DFT results

crystal & space group & method & result \\
\hline
Y2Th & R-3m & r2SCAN meta-GGA & principal EFG component Vzz at the Y site 1.98 ×10²¹ V/m²; ηQ(Y) 0.00; principal EFG component Vzz at the Th site 11.0 ×10²¹ V/m²; ηQ(Th) 0.00; Th NQCC (absolute value) 827 MHz; highest nuclear quadrupole resonance frequency of thorium 248 MHz \\
C14H15IO4S & #2 & r2SCAN+rVV10 & principal EFG component Vzz at the S site -20.0 ×10²¹ V/m²; ηQ(S) 0.23; S NQCC (absolute value) 33.5 MHz; highest nuclear quadrupole resonance frequency of sulfur 16.9 MHz; principal EFG component Vzz at the I site 107 ×10²¹ V/m²; ηQ(I) 0.05 \\
struvite-type TlMgAsO4·6H2O & - & r2SCAN+rVV10 & principal EFG component Vzz at the Tl site -7.53 ×10²¹ V/m²; ηQ(Tl) 0.45; principal EFG component Vzz at the Mg site 0.49 ×10²¹ V/m²; ηQ(Mg) 0.49; Mg NQCC (absolute value) 2.38 MHz; highest nuclear quadrupole resonance frequency of magnesium 0.684 MHz \\
RuAc2O6H & #14 & r2SCAN meta-GGA & principal EFG component Vzz at the H site 0.37 ×10²¹ V/m²; ηQ(H) 0.47; H NQCC (absolute value) 0.025 MHz; highest nuclear quadrupole resonance frequency of hydrogen 0.022 MHz \\
TiHfMg & #63 & r2SCAN meta-GGA & principal EFG component Vzz at the Mg site 1.06 ×10²¹ V/m²; ηQ(Mg) 0.46; Mg NQCC (absolute value) 5.08 MHz; highest nuclear quadrupole resonance frequency of magnesium 1.47 MHz; principal EFG component Vzz at the Hf site 9.56 ×10²¹ V/m²; ηQ(Hf) 0.54 \\
C6H10N8S2 & C2/c & r2SCAN+rVV10 & principal EFG component Vzz at the S site -23.5 ×10²¹ V/m²; ηQ(S) 0.83; S NQCC (absolute value) 39.4 MHz; highest nuclear quadrupole resonance frequency of sulfur 21.8 MHz \\
C11H8Cl2N2OS & #2 & r2SCAN+rVV10 & principal EFG component Vzz at the O site -14.5 ×10²¹ V/m²; ηQ(O) 0.16; O NQCC (absolute value) 8.96 MHz; highest nuclear quadrupole resonance frequency of oxygen 2.67 MHz; principal EFG component Vzz at the S site 16.7 ×10²¹ V/m²; ηQ(S) 0.47 \\
BaLa3B4O12 & #155 & r2SCAN meta-GGA & principal EFG component Vzz at the Ba site -6.22 ×10²¹ V/m²; ηQ(Ba) 0.00; Ba NQCC (absolute value) 35.5 MHz; highest nuclear quadrupole resonance frequency of barium 17.7 MHz; principal EFG component Vzz at the La site -9.75 ×10²¹ V/m²; ηQ(La) 0.17 \\
Al3VTi4 & #51 & r2SCAN meta-GGA & principal EFG component Vzz at the V site -1.35 ×10²¹ V/m²; ηQ(V) 0.26; V NQCC (absolute value) 1.70 MHz; highest nuclear quadrupole resonance frequency of vanadium 0.362 MHz \\
C19H14BrNO5 & #4 & r2SCAN+rVV10 & principal EFG component Vzz at the N site -3.23 ×10²¹ V/m²; ηQ(N) 0.19; N NQCC (absolute value) 1.59 MHz; highest nuclear quadrupole resonance frequency of nitrogen 1.27 MHz; principal EFG component Vzz at the Br site 74.8 ×10²¹ V/m²; ηQ(Br) 0.13 \\
V2LuCs3O8 & #11 & r2SCAN meta-GGA & principal EFG component Vzz at the Lu site 4.89 ×10²¹ V/m²; ηQ(Lu) 0.02; Lu NQCC (absolute value) 413 MHz; highest nuclear quadrupole resonance frequency of lutetium 88.5 MHz \\
Ti3Si & #194 & r2SCAN meta-GGA & principal EFG component Vzz at the Ti site -4.03 ×10²¹ V/m²; ηQ(Ti) 0.41; Ti NQCC (absolute value) 24.1 MHz; highest nuclear quadrupole resonance frequency of titanium 5.08 MHz; principal EFG component Vzz at the Si site -1.59 ×10²¹ V/m²; ηQ(Si) 0.00 \\